Crystal; Space group; Functional; Result
Si4S7O; P1; r²SCAN+D3(BJ); "unit cell volume 248.8 Å³; number of atoms in the cell 12"
AgSe; F-43m, cubic; MACE-MPA-0 (machine-learned potential); unit cell volume (8 atoms) 221.8 Å³